a-(Ta2O5)0.72(Al2O3)0.28 was studied in r²SCAN+rVV10 (remark: a learned potential made the glass; this method failed its lab check; its conductivities tend to be low), where its κ_AF at room temperature equals 0.654 W/mK and its 300 K thermal diffusivity equals 0.305 mm²/s.
a-Sb32Se68 (at.%) was studied in r²SCAN+rVV10 (remark: this method failed its lab check; its conductivities tend to be low), where its κ_AF at room temperature equals 0.163 W/mK and its 300 K thermal diffusivity equals 0.123 mm²/s.
a-H7Si93 (2.303 g/cc) was studied in r²SCAN+rVV10 (remark: a learned potential made the glass; this method failed its lab check; its conductivities tend to be low), where its κ_AF at room temperature equals 0.721 W/mK and its 300 K thermal diffusivity equals 0.422 mm²/s.
amorphous Ti58Nb19Al14La9 oxide was studied in r²SCAN+rVV10 (remark: a learned potential made the glass; this method failed its lab check; its conductivities tend to be low), where its κ_AF at room temperature equals 1.06 W/mK and its 300 K thermal diffusivity equals 0.419 mm²/s.
Within r²SCAN+rVV10, a-Ga24As34Se42 (at.%) (remark: a learned potential made the glass; this method failed its lab check; its conductivities tend to be low) is found to have a κ_AF at room temperature of 0.196 W/mK and a 300 K thermal diffusivity of 0.132 mm²/s.
Within r²SCAN+rVV10, a-O62.5Al25Si12.5 (remark: a learned potential made the glass; this method failed its lab check; its conductivities tend to be low) is found to have a κ_AF at room temperature of 1.27 W/mK and a 300 K thermal diffusivity of 0.559 mm²/s.
Within r²SCAN+rVV10, a-Si0.93Zr0.07O1.45N0.36 (remark: a learned potential made the glass; the cells have voids; this method failed its lab check; its conductivities tend to be low) is found to have a κ_AF at room temperature of 0.900 W/mK and a 300 K thermal diffusivity of 0.508 mm²/s.
a-Ge10Sb36Te54 (at.%) was studied in r²SCAN+rVV10 (remark: a learned potential made the glass; this method failed its lab check; its conductivities tend to be low), where its κ_AF at room temperature equals 0.153 W/mK and its 300 K thermal diffusivity equals 0.130 mm²/s.